First-principles data

Crystal & Space group & Method & Result \\
\hline
Ca3HfTiMnO9 & P3m1 & MACE-MPA-0 (machine-learned potential) & volume of the conventional unit cell 182.5 Å³; number of atoms in the cell 15 \\
MgSc8SiS10 & P-1 & DFT-LDA & conventional cell volume (20 atoms) 369.2 Å³ \\
NbTi3O8 & P2/m & MACE-MPA-0 (machine-learned potential) & unit cell volume 133.6 Å³; number of formula units Z 1 \\
SrSnF6 & Fm-3m & r2SCAN+D3(BJ) & conventional cell volume (Z = 4) 667.2 Å³ \\
NaGaAs & C2/m & GGA-PBEsol & unit cell volume 276.1 Å³; number of atoms in the cell 12 \\
Ba2ScTaO6 & P4/mmm & GGA-PBEsol & cell volume 137.7 Å³; number of atoms in the cell 10 \\
MgAg2SnS4 & P-42m & r2SCAN+D3(BJ)-ATM & volume of the conventional unit cell 188.4 Å³; number of formula units Z 1 \\
PuO(AsO4) & C2/c & r2SCAN meta-GGA & cell volume (28 atoms) 437.9 Å³; volume per atom 15.64 Å³ \\
HfZr2MoN4 & P3m1 & rev-vdW-DF2 & cell volume V 90.80 Å³; number of atoms in the cell 8; volume per atom 11.35 Å³ \\
NaLuSi & F-43m & r2SCAN meta-GGA & unit cell volume 306.4 Å³; number of atoms in the cell 12 \\
CaAu & Cmcm & r2SCAN meta-GGA & unit-cell volume 201.7 Å³; number of formula units Z 4 \\
TlCu(SO4)(OH) & P21/m & r2SCAN+U+rVV10 & unit cell volume (18 atoms) 225.2 Å³ \\